Within DFT-PBEsol, Co2NiPd [P21/m] is found to have a mean bond length between the Pd site and its 12 nearest neighbours of 2.561 Å.
ordered Mg0.25Cd0.25Zn0.5S [Cm] (under biaxial strain of +1.6% in the (001) plane) was studied in DFT-PBEsol, where its min. optical phonon freq. at Γ (imag. as negative) equals 57.99 cm-1, its orientationally averaged electronic relative permittivity εr,∞ equals 5.623 and its long-wavelength index of refraction (isotropic average) equals 2.371.
Within DFT (r2SCAN), Bi3SbO7 [P-1] is found to have a hull distance of 0.0 meV per atom, a cohesion energy of 4.09 eV atom⁻¹, a D_calc of 8.65 g/cc and an E_form (SOC) of -1.291 eV atom⁻¹.
PdTiO4 [I41md] was studied in DFT (r2SCAN), where its stiffness coefficient c11 equals 447 GPa, its stiffness coefficient c12 equals 30.4 GPa, its stiffness coefficient c13 equals 175 GPa, its stiffness coefficient c33 equals 421 GPa, its stiffness coefficient c44 equals 110 GPa and its stiffness coefficient c66 equals 17.6 GPa.
Within DFT (r2SCAN), Ca4RhPd [C2/c] is found to have a reflectance trough wavelength of 410 nm and a dip reflectance of 39 %.
Within DFT (r2SCAN), Cr6CN3 [R3] is found to have a formation enthalpy of -0.3 eV atom⁻¹.
Within DFT (r2SCAN), Rb2Zr3OF12 [R-3m] (T/K = 300) is found to have a median speed of heat-carrying phonons along the highest-κ direction of 1.6 km s⁻¹ and a median lifetime of phonons carrying heat along the best-conducting direction of 4.0 ps.
Within DFT (r2SCAN), Ti4AuC2Sb [P-6m2] is found to have a C quadrupolar asymmetry parameter ηQ of 0.00, an antimony electric field gradient (Vzz) of -30.7 ×10²¹ V/m², a Sb quadrupolar asymmetry parameter ηQ of 0.00, an abs(CQ) for Sb of 403 MHz and a position of the highest-frequency peak in the antimony NQR spectrum of 121 MHz.
Within r²SCAN shifted to the HSE06 gap, Ca3GeS4 [Pmm2] is found to have a calculated onset–gap separation (E_onset − E_gap) of 0.01 eV, a photon energy at which the direct absorption coefficient reaches 10 μm⁻¹ of 2.68 eV, a linear absorption coefficient (direct transitions, 589 nm) of 6.6 per μm and an ideal solar conversion efficiency of a 0.5 micron thick PV cell without phonon-assisted absorption of 29.9 %.
AgMnTiS4 [Imma] was studied in PBEsol+DMFT, where its largest long-lived d-shell local moment in the paramagnetic state equals 3.399 μB and its maximum instantaneous local moment of a d shell equals 3.605 μB.
CuCr(PO4)2 [P21/m] (T/K = 300) was studied in r²SCAN+U, where its phonon frequency below which 50% of the heat is carried for a grain size of 100 nm equals 95 cm-1 and its phonon frequency below which 90% of the heat is carried for a grain size of 100 nm equals 209 cm-1.
The (001) surface of Ga7BN8 [Cm] (N termination above Ga2N, from the bulk band edges) was studied in hybrid DFT (HSE06), where its conduction band minimum below the vacuum level equals 2.8 eV.
Within DFT-PBEsol, the (041) surface of TaBe [Cmcm] is found to have a specific surface energy of 3.1 J m-2.
Im-3 CoSb3(110) on P21/m ZrSe3(001) was studied in r²SCAN+rVV10, where its shortest interfacial contact distance equals 2.32 Å.
Within DFT (r2SCAN), VPdGe [P-62m] (remark: not the ground state) is found to have a formation enthalpy of -0.4 eV atom⁻¹.
Mg2NiRh [P4/mmm] was studied in DFT (r2SCAN), where its intensity reflection coefficient at 450 nm equals 55 %, its intensity reflection coefficient at 550 nm equals 63 %, its intensity reflection coefficient at 633 nm equals 64 % and its intensity reflection coefficient at 650 nm equals 65 %.